Calculated properties

At the r2SCAN level, C2 N2 Ta1 Ti3 [R-3m] shows a convex hull distance ΔE_hull of 20 meV/atom, a cohesive energy per atom of 7.26 eV atom⁻¹, a density of states at the Fermi level of 0.35 per eV per atom, a bare Sommerfeld coefficient of 6.64 mJ/(mol K²), a ρ of 7.76 g cm⁻³ and a ΔHf (incl. SOC) of -1.407 eV atom⁻¹.

According to PBEsol+DMFT, F1 Na2 S2 V1 [C2/m] has an electronic heat capacity coefficient of 11.760 mJ/(mol K²).

According to a learned potential, harmonic, on a structure that the potential relaxed and DFT didn't, Al7 Hf6 [R-3m] has an upper edge divided by lower edge of the lowest-frequency gap in the phonon spectrum computed with a machine-learning force field (1 without a gap) of 1.31, a vibrational zero-point energy calculated with a machine learning force field of 37.2 meV/atom and a MLIP vibrational entropy S_vib at 298 K of 391 J/(mol K).

At the PBEsol+DMFT level, γ-TiCu [P4/nmm] shows an electronic heat capacity coefficient of 3.390 mJ/(mol K²). In the lab, Cu0.5Ti0.5 (alloy, amorphous) shows a Sommerfeld coefficient of 4.24 mJ/(mol K²) (melt-spun ribbon, pulse calorimetry).

According to r2SCAN, Hf4 In1 Pd15 [P4/mmm] has a convex hull distance ΔE_hull of 0.0 meV/atom, a cohesive energy per atom of 5.29 eV atom⁻¹, a density of states at the Fermi level of 0.09 per eV per atom, a bare Sommerfeld coefficient of 4.4 mJ/(mol K²), a ρ of 12.73 g cm⁻³ and a ΔHf (incl. SOC) of -0.825 eV atom⁻¹.

At the r2SCAN level, Fe4 Ir5 Ru1 [P4/mmm] shows a convex hull distance ΔE_hull of 27 meV/atom, a cohesive energy per atom of 6.20 eV atom⁻¹, a density of states at the Fermi level of 0.60 per eV per atom, a bare Sommerfeld coefficient of 14.2 mJ/(mol K²), a ρ of 15.96 g cm⁻³ and a ΔHf (incl. SOC) of -0.143 eV atom⁻¹.

According to r2SCAN, NiZn2Si2 [C2/m] has a convex hull distance ΔE_hull of 115 meV/atom, a cohesive energy per atom of 3.49 eV atom⁻¹, a density of states at the Fermi level of 0.23 per eV per atom, a bare Sommerfeld coefficient of 2.65 mJ/(mol K²) and a ρ of 5.84 g cm⁻³.

At the r2SCAN level, Co1 Rh2 Ti3 [P4/mmm] shows a convex hull distance ΔE_hull of 10 meV/atom, a cohesive energy per atom of 5.61 eV atom⁻¹, a density of states at the Fermi level of 0.90 per eV per atom, a bare Sommerfeld coefficient of 12.72 mJ/(mol K²) and a ρ of 7.90 g cm⁻³.

According to r²SCAN+U, Cr1 Fe1 Ir1 O6 [P-31c] has a phonon contribution to the entropy (T = 50 K) of 7.2 J/(mol K), a phonon contribution to the entropy (T = 100 K) of 32.4 J/(mol K), a phonon contribution to the entropy (T = 200 K) of 96.3 J/(mol K), a phonon contribution to the entropy (T = 298 K) of 154.8 J/(mol K), a phonon contribution to the entropy (T = 600 K) of 288.0 J/(mol K) and a phonon contribution to the entropy (T = 1000 K) of 396.9 J/(mol K).

At the r²SCAN+rVV10 level, LaAgMgTe3 [P21/m] shows a phonon contribution to the entropy (T = 50 K) of 46.2 J/(mol K), a phonon contribution to the entropy (T = 100 K) of 115.8 J/(mol K), a phonon contribution to the entropy (T = 200 K) of 207.6 J/(mol K), a phonon contribution to the entropy (T = 298 K) of 265.2 J/(mol K), a phonon contribution to the entropy (T = 600 K) of 368.4 J/(mol K) and a phonon contribution to the entropy (T = 1000 K) of 444.0 J/(mol K).

At the r2SCAN level, MnCu4Zn5 [P4/mmm] shows a convex hull distance ΔE_hull of 19 meV/atom, a cohesive energy per atom of 2.72 eV atom⁻¹, a density of states at the Fermi level of 0.28 per eV per atom, a bare Sommerfeld coefficient of 6.5 mJ/(mol K²) and a ρ of 8.23 g cm⁻³.

According to r²SCAN, harmonic, at constant volume, B2 Ir5 Sc2 Si1 [P4/mbm] (element: Si) has a harmonic vibrational heat capacity at 298 K calculated with r2SCAN of 217 J/(mol K).